At the linear response in r2SCAN level, Nb2MoSe [P4/nmm] (spin-orbit: if heavy) shows an EPC constant λ (r2SCAN, SOC-corrected where applicable) of 0.94.